Crystal; Symmetry; Case; Theory; Result
SrAcNiO4 (strontium actinium nickel oxide); I4mm; -; r2SCAN+U; "magnitude of the Ni spin magnetic moment with spin-orbit coupling 1.22 μ_B; total spin magnetic moment with spin-orbit coupling 1.00 μB per formula unit"
Ni4GeSi3; P21/m; interstitial N; r²SCAN; "binding energy (BE) of one additional N atom -1.55 eV; effective volume of one added nitrogen atom 9.1 Å^3; difference in total cell magnetic moment (with minus without one interstitial N atom) 0.00 μ_B"
Ti6BBi2; P-62m; -; r²SCAN; incompressibility 117 GPa
ZnV2O4 (zinc vanadium oxide); I4_1/a; -; r2SCAN+U; magnetic moment 0.00 μ_B/atom